First-principles data

In₂ScLiI₆ [R3] / r²SCAN+rVV10 / calculated least direct gap with spin-orbit coupling 1.96 eV
Bi₂Pb₄Te₂Se₅ [R3̄m] / r²SCAN+rVV10 / calculated least direct gap with spin-orbit coupling 0.07 eV
Ta₆CaCs₂Cl₁₈ [R3̄] / r²SCAN / calculated least direct gap with spin-orbit coupling 1.42 eV
Au₂RbCs₃As₂ [Pm] / r²SCAN+rVV10 / calculated least direct gap with spin-orbit coupling 1.07 eV
tellurium trioxide [P6₃22] / r²SCAN / calculated least direct gap with spin-orbit coupling 1.12 eV
LaHI₂ [R3m] / r²SCAN+rVV10 / calculated least direct gap with spin-orbit coupling 3.27 eV
Sn₂SrF₆ [C2/c] / r²SCAN / calculated least direct gap with spin-orbit coupling 3.97 eV
CdBi₄Se₇ [P3̄m1] / r²SCAN+rVV10 / calculated least direct gap with spin-orbit coupling 0.10 eV